B₂Be₃Si (Ia3̄) by r2SCAN -> unit-cell volume (96 atoms) 819.8 Å³